Computed values

* BF₇S (P2₁/m): HSE06+D3 volume of the conventional unit cell 243.0 Å³, number of atoms in the cell 18
* Sc3Pd2 (P4/mbm): PET-MAD-S 1.6 (machine-learned potential) unit-cell volume 197.1 Å³, number of formula units Z 2
* Y2AlN3 (C2/m): DFT (PBEsol) volume of the conventional unit cell 301.0 Å³, number of formula units Z 4
* perovskite GeO₃Zn (Pnma): rigid-ion Morse (force field) unit cell volume (20 atoms) 185.6 Å³
* Ge₃Y (Cmmm): DFT (r2SCAN) volume of the conventional unit cell (Z = 4) 331.2 Å³
* CuInSe₂ (P4̄m2): DFT (PBEsol) conventional cell volume (Z = 1) 96.31 Å³
* B₂Mo₂V (P4/mbm): DFT (r2SCAN) unit cell volume 107.9 Å³, number of formula units Z 2, volume per atom 10.79 Å³
* GaSb (Pa-3): PET-OMat-S (machine-learned potential) cell volume V (16 atoms) 439.1 Å³
* Au₂CsP (Cmcm): PET-MAD-S 1.6 (machine-learned potential) conventional cell volume (Z = 4) 497.0 Å³
* PbZn5S6 (P3m1): DFT (PBEsol) unit-cell volume (12 atoms) 253.5 Å³
* N₅TaTi₃Y (Pmmn): DFT (PBEsol) volume of the conventional unit cell 212.2 Å³, number of atoms in the cell 20
* Ag₃Pt (Pm3̄m): PET-OMat-S (machine-learned potential) cell volume (Z = 1) 68.12 Å³
* Hf₂S₇SeTi₂ (Cm): DFT (r2SCAN) conventional cell volume 522.1 Å³, number of formula units Z 2, volume per atom 21.76 Å³
* Cu₂InO₄Sc (P3̄m1): MACE-MPA-0 (machine-learned potential) volume of the conventional unit cell 109.9 Å³, number of atoms in the cell 8
* Al₂InN₃ (P3m1): PET-OMAD-S (machine-learned potential) conventional cell volume 72.48 Å³, number of atoms in the cell 6, volume per atom 12.08 Å³
* Fe2Ni7 (P-62m): DFT (PBEsol) unit-cell volume 95.75 Å³, number of formula units Z 1